Calculated properties

r²SCAN predicts that HfSc₂Si (I4̄) (remark: the magnetic order is undecided) has a magnetic moment of 1.03 μB/formula unit.

r2SCAN+U+rVV10 predicts that FeOCl (Pmmn) has a magnetic moment of 0.00 μB/formula unit.

r²SCAN predicts that CeRu3B2 (P6/mmm) has a magnetic moment of 0.00 μB/formula unit.

r2SCAN+rVV10 gives HfRu2Se6 (Pbca) a magnetic moment of 0.00 μB/formula unit.

AM05 predicts that GaVF₃ (Pm3̄m) has a magnetic moment of 0.00 μB/formula unit.

HSE06 predicts that AuLiO₂ (Pmna) has a magnetic moment of 0.00 μB/formula unit.

GGA-PBEsol predicts that CdMn2GeO6 (R3) (remark: another spin order may be lower) has a magnetic moment of 2.0 μB/formula unit.

r²SCAN gives Ca2FeMoO6 (P4/mmm) (remark: doubtful; another spin order may be lower) a magnetic moment of 3.85 μB/formula unit.